DFT results

monoclinic TaPdTe2 (P21/c, monoclinic) by r2SCAN+rVV10 => layer spacing in the crystal 7.40 Å, shortest contact between layers 3.90 Å